[DFT-r2SCAN] Al₆Ca₄O₁₆S (I4̄): ordinary refractive index = 1.573, n (E ∥ c) = 1.572; vs experiment: Al6Ca4O16S (cubic, distorted sodalite type, I4132): refractive index = 1.569 (at 589 nm); Al6Ca4O16S (cubic): refractive index = 1.568
[TASK] BeCl₃Rb (Cmc2₁), +2.4% [001] uniaxial strain: calculated direct gap Eg,dir = 8.931 eV
[DFT-r2SCAN] B₂Cr₂Sc (I4/mmm): average interband ε₂ between 800 and 2500 nm = 29
[DFT-r2SCAN] AlIrLu (P6̄2m), (0001) biaxial strain, ε = -1.2%: wavenumber of the lowest-lying optical phonon at the Brillouin zone centre (negative if imaginary) = 76.56 cm-1
[HSE06 with spin–orbit coupling] K2Pt(CN)6 (P-31m), electrons (remark: The electrons are so heavy that they may hop rather than move in bands, which the calculation assumes): highest power factor normalised by the relaxation time at 300 K = 7.2 ×10¹⁰ W/(m K² s), highest power factor normalised by the relaxation time at 600 K = 5.1 ×10¹⁰ W/(m K² s), highest power factor normalised by the relaxation time at 900 K = 3.7 ×10¹⁰ W/(m K² s)
[DFT-r2SCAN] monoclinic OTi: Ti–O nearest-neighbor distance = 1.98 Å
[DFT-PBEsol] BiIrO₄ (P1̄), neutral iridium on the bismuth site, supercell of 36 atoms: DOS within ~0.4 eV of EF = 0.533 states/eV per atom
[PBEsol+U] CaMg6Lu (P-6m2): elastic modulus C33 = 80.75 GPa, elastic modulus C44 = 20.05 GPa, Poisson's ratio from the Hill-averaged bulk and shear moduli = 0.314, longitudinal wave speed cL in a polycrystal = 4.365 km s⁻¹, transverse acoustic velocity vT in polycrystalline form = 2.274 km s⁻¹, Debye temperature derived from elastic moduli = 259.7 K
[r²SCAN+rVV10] BiBr₂GdO₂ (P4mm): absolute value of the spin moment μS at the Gd site (SOC included) = 6.83 μ_B
[DFT-r2SCAN] BaGe₄O₉ (P321): elastic modulus c11 = 156 GPa, elastic modulus c12 = 68.8 GPa, elastic modulus c13 = 65.1 GPa, elastic modulus c33 = 183 GPa, elastic modulus c44 = 52.2 GPa, elastic modulus c14 = 3.8 GPa
[r²SCAN+rVV10] monoclinic SrBi₂O₄(100)/rhombohedral GeTe(112̄0): work per unit area to separate the interface into two free surfaces = 0.321 J/m², minimum interfacial distance = 3.57 Å, interface dipole potential = -0.329 eV
[r²SCAN with spin–orbit coupling] F₇PbTa (P2₁/m), electron transport: thermopower at 900 K for a doping level of 1e+18 cm⁻³ = -751 uV/K, thermopower at 900 K for a doping level of 1e+19 cm⁻³ = -553 uV/K, thermopower at 900 K for a doping level of 1e+20 cm⁻³ = -355 uV/K, thermopower at 900 K for a doping level of 1e+21 cm⁻³ = -162 uV/K